[r2SCAN+rVV10 with HSE06 band edges] wurtzite zinc telluride in P6₃mc, hexagonal, tellurium on the zinc site (TeZn): unpaired electron number in the q = +2 state = 0.00, unpaired electron number in the q = +1 state = 1, unpaired electron number in the q = 0 state = 0.00, unpaired electron number in the q = -1 state = 1, unpaired electron number in the q = -2 state = 0.00
[r2SCAN+rVV10] HgC₄N₂H₄Cl₂ in Imma, orthorhombic: splitting of the top two valence bands = 0.00 eV